DFT results

CaGeO3 (Pbca) / HSE / calculated minimum direct band gap 5.10 eV
Y3ScMg2 (P4/mmm) / r²SCAN / magnetic moment 0.00 μB/atom
Ba2In4Ga3Sn (P-4m2) / r²SCAN / plasma frequency ωp 4.75 eV / root-mean-square Fermi velocity 9.77 ×10⁵ m/s / ρ0λ product 22.4 ×10⁻¹⁶ Ω m² / minimum unscreened plasma frequency 2.13 eV / maximum plasma frequency 5.62 eV / resistivity × MFP along the best axis 16.3 ×10⁻¹⁶ Ω m²
Zr2Co3CuAl2 (P3m1) / r²SCAN / ρλ along the worst axis 45.6 ×10⁻¹⁶ Ω m²
YZrRu6B4 (Pmmm) / r²SCAN / magnetization 0.010 T / spin polarisation P(EF) 3 %
Pt6GaAl (P4/mmm) / r²SCAN / bulk modulus 244 GPa
TiTaZn2 (P4/mmm) / r²SCAN / absorption cross section per unit volume of a small sphere in water from 400 to 700 nm 14 μm²/μm³ / absorption cross section per unit volume of a small sphere in water from 700 to 1350 nm 6.3 μm²/μm³
Ho4Ni13C4 (Cmmm) / r²SCAN / electronic DOS at the Fermi energy 0.47 per eV per atom
Sc6HfS8 (Fm-3m) / r²SCAN / electronic DOS at the Fermi energy 0.48 per eV per atom
Rb2NaRhBr6 (P-3m1), (10-10) surface plane, film 12.7 angstroms in thickness / r²SCAN+SOC (remark: doubtful: it includes the strain energy of another functional's geometry) / surface energy σ 0.10 J m⁻²
Hf2Ni3AuAl2 (P3m1) / r²SCAN / Al 3p PDOS per atom integrated over occupied states 2.6 / Al 3p-band center vs. EF (occupied states) -3.29 eV
Pd5Si (Cm) / r²SCAN / shear modulus of elasticity 41.6 GPa / E 115 GPa / transverse contraction ratio 0.38 / density 10.6 g/cm3 / bulk modulus B 158 GPa / universal anisotropy index (5G_V/GR + KV/KR − 6) 1.8 [observed: Pd5Si (monoclinic, P21): density 10.76 g/cm³ (calculated from X-ray cell)]